{"formula": "RhAs3", "sg": "Im-3", "xc": "vdW-DF3-opt2", "conventional cell volume [Å³]": 619.8, "number of atoms in the cell": 32}
{"formula": "Ag2Mg", "sg": "C2/c", "xc": "DFT-r2SCAN", "conventional cell volume (12 atoms) [Å³]": 211.9}